Task: estimate the r²SCAN+rVV10 result for monoclinic TaAs2(20-1) covered by hexagonal ScB2(11-20).
Answer: W_sep 2.45 J/m2, shortest interatomic distance across the interface 2.05 angstrom and contact potential -1.33 eV

Q: What does r²SCAN+rVV10 give for Fm-3m ZrN(100) on Pmmn Cu3Al(001)?
A: The W_sep is 2.08 J/m2, the shortest interatomic distance across the interface is 2.10 angstrom and the contact potential is -2.60 eV.

Q: What does r²SCAN+rVV10 give for monoclinic HfS3(001) covered by cubic CsAu(110)?
A: The W_sep is 0.320 J/m2, the shortest interatomic distance across the interface is 3.30 angstrom and the interfacial dipole shift is -0.769 eV.

Task: estimate the r²SCAN+rVV10 result for orthorhombic Pd3B(110) covered by monoclinic Nb2Se3(10-1).
Answer: W_sep 1.26 J/m2, shortest interatomic distance across the interface 2.48 angstrom and contact potential -0.100 eV

Q: What does r²SCAN+rVV10 give for hexagonal WC(11-20) covered by cubic Ba3SnO(110)?
A: The W_sep is 1.52 J/m2, the shortest interatomic distance across the interface is 2.55 angstrom and the contact potential is -3.09 eV.

Task: estimate the r²SCAN+rVV10 result for trigonal PtSe2(0001) covered by MAX-phase Ti2AlN(0001).
Answer: W_sep 2.74 J/m2, shortest interatomic distance across the interface 2.36 angstrom and contact potential -0.0820 eV

Q: What does r²SCAN+rVV10 give for orthorhombic As2SO6(001) covered by hexagonal YB2(10-11) (remark: this method failed a lab check: work of separation)?
A: The W_sep is 1.52 J/m2.

Q: What does r²SCAN+rVV10 give for hexagonal Na3As(0001) covered by fcc Au(111) (remark: this method failed a lab check: work of separation)?
A: The W_sep is 0.890 J/m2.

Task: estimate the r²SCAN+rVV10 result for a film of Pd(111) on CaF2(111) (remark: this method failed a lab check: a work of adhesion's change between two substrates).
Answer: W_sep 0.56 J/m2, adhesion work (no more than twice the surface energy of the metal) 0.56 J/m2 and Young contact angle θY 135 degrees

Q: What does r²SCAN+rVV10 give for stannite Cu2CdGeTe4(103) covered by monoclinic HfSe3(101)?
A: The W_sep is 0.312 J/m2, the shortest interatomic distance across the interface is 2.35 angstrom and the interfacial dipole shift is 0.189 eV.

Task: estimate the r²SCAN+rVV10 result for P-3m1 Sc2C(0001) on P63mc CdSe(0001)A (remark: this method failed a lab check: work of separation).
Answer: W_sep 2.40 J/m2

Q: What does r²SCAN+rVV10 give for cubic PbSe(111) covered by orthorhombic Al2TiO5(011)?
A: The W_sep is 0.26 J/m2, the shortest interatomic distance across the interface is 2.81 angstrom and the interfacial dipole shift is 0.14 eV.

Q: What does r²SCAN+rVV10 give for Fddd Sc2S3(001) on Fm-3m SnTe(110)?
A: The W_sep is 0.46 J/m2, the shortest interatomic distance across the interface is 2.78 angstrom and the interfacial dipole shift is -0.05 eV.

Q: What does r²SCAN+rVV10 give for orthorhombic AlGaN2(010) [wurtzite (10-10)] covered by tetragonal Zr2Ni(110) (remark: this method failed a lab check: work of separation)?
A: The W_sep is 3.11 J/m2.

Task: estimate the r²SCAN+rVV10 result for Ia-3d Y3Al5O12(100) on Pm-3m K3OI(100).
Answer: W_sep 1.71 J/m2, shortest interatomic distance across the interface 1.71 angstrom and interfacial dipole shift 1.90 eV

Q: What does r²SCAN+rVV10 give for Pnma Bi2S3(100) on I-42m Cu2HgGeS4(001)?
A: The W_sep is 0.38 J/m2, the shortest interatomic distance across the interface is 2.28 angstrom and the interfacial dipole shift is -0.47 eV.

Task: estimate the r²SCAN+rVV10 result for tetragonal InGaSb2(112) [zincblende (110)] covered by rhombohedral RbDyO2(0001).
Answer: W_sep 0.29 J/m2, shortest interatomic distance across the interface 3.70 angstrom and interfacial dipole shift -2.37 eV

Task: estimate the r²SCAN+rVV10 result for cubic Ca3BiN(110) covered by cubic GaP(110).
Answer: W_sep 0.67 J/m2, shortest interatomic distance across the interface 2.73 angstrom and interfacial dipole shift 2.06 eV

Task: estimate the r²SCAN+rVV10 result for Pnma Co2Si(001) on Pm-3m CsBr(110) (remark: this method failed a lab check: work of separation).
Answer: W_sep 0.574 J/m2

Q: What does r²SCAN+rVV10 give for orthorhombic CsCuO(100) covered by rhombohedral KLaTe2(10-14)?
A: The W_sep is 0.76 J/m2, the shortest interatomic distance across the interface is 2.20 angstrom and the interfacial dipole shift is 1.71 eV.

Task: estimate the r²SCAN+rVV10 result for a film of Pt(001) on YTaO4(010) (remark: this method failed a lab check: a work of adhesion's change between two substrates).
Answer: W_sep 0.85 J/m2, adhesion work (no more than twice the surface energy of the metal) 0.85 J/m2 and Young contact angle θY 131 degrees

Q: What does r²SCAN+rVV10 give for trigonal BaMg2P2(10-11) covered by rock-salt MgO(100)?
A: The W_sep is 0.51 J/m2, the shortest interatomic distance across the interface is 2.09 angstrom and the interfacial dipole shift is -0.13 eV.

Q: What does r²SCAN+rVV10 give for cubic LaP(100) covered by emplectite BiCuS2(001)?
A: The W_sep is 0.962 J/m2, the shortest interatomic distance across the interface is 2.20 angstrom and the interfacial dipole shift is 0.975 eV.

Q: What does r²SCAN+rVV10 give for cubic Mg2Ge(111) covered by orthorhombic Y3Ge4(001) (remark: this method failed a lab check: work of separation)?
A: The W_sep is 1.23 J/m2.

Q: What does r²SCAN+rVV10 give for Ia-3 Pr2O3(110) on Cmc21 BaMgF4(010)?
A: The W_sep is 1.38 J/m2, the shortest interatomic distance across the interface is 2.40 angstrom and the interfacial dipole shift is -1.39 eV.

Q: What does r²SCAN+rVV10 give for a film of Cr(110) on YVO4(110) (remark: this method failed a lab check: a work of adhesion's change between two substrates)?
A: The W_sep is 1.85 J/m2, the adhesion work (no more than twice the surface energy of the metal) is 1.85 J/m2 and the Young contact angle θY is 114 degrees.

Q: What does r²SCAN+rVV10 give for TiO2(110) (P42/mnm) covered by cubic ZnS(110), lattice match 2?
A: The W_sep is 0.268 J/m2, the shortest interatomic distance across the interface is 2.11 angstrom and the interfacial dipole shift is 0.580 eV.

Task: estimate the r²SCAN+rVV10 result for cubic PbSe(100) covered by rock-salt MgO(100).
Answer: W_sep 0.486 J/m2, shortest interatomic distance across the interface 3.06 angstrom and interfacial dipole shift 0.0792 eV

Q: What does r²SCAN+rVV10 give for pyrochlore Bi2Ru2O7(111) covered by orthorhombic TiSi(001)?
A: The W_sep is 3.04 J/m2 and the shortest interatomic distance across the interface is 1.69 angstrom.

Task: estimate the r²SCAN+rVV10 result for P21/m MoTe2(001) on Fm-3m CoSi2(110).
Answer: W_sep 1.02 J/m2, shortest interatomic distance across the interface 2.41 angstrom and contact potential -0.310 eV

Task: estimate the r²SCAN+rVV10 result for hexagonal CdS(10-10) covered by cubic SrF2(111).
Answer: W_sep 0.549 J/m2, shortest interatomic distance across the interface 2.35 angstrom and interfacial dipole shift -0.814 eV

Q: What does r²SCAN+rVV10 give for tetragonal PbTiO3(100) covered by cubic ThN(100) (remark: this method failed a lab check: work of separation)?
A: The W_sep is 2.36 J/m2.